Simulation summary

crystal & space group & theory & result \\
\hline
CH2N4 & P1, triclinic & HSE06+D3(BJ) & frequency of the lowest Γ-point optical mode (negative values denote imaginary frequencies) 125.2 1/cm \\
AcRh2Si & Cmcm, orthorhombic & r2SCAN & EFG Vzz (Ac) 8.25 ×10²¹ V/m²; asymmetry parameter of the electric field gradient at Ac 0.21; EFG Vzz (Si) -1.80 ×10²¹ V/m²; asymmetry parameter of the electric field gradient at Si 0.00 \\
Bi2ZnB2O7 & Pba2 & r2SCAN & electron–LO-phonon coupling constant αe 2.23; electron polaron binding energy 115 meV; conduction-band polaron mass 0.75 m_e; hole polaron coupling constant (Froehlich alpha) 7.51; mean longitudinal optical phonon energy 50 meV \\
FeTa4Te4 & Pbam & r2SCAN+rVV10 & DOS at the Fermi level 0.25 per eV per atom \\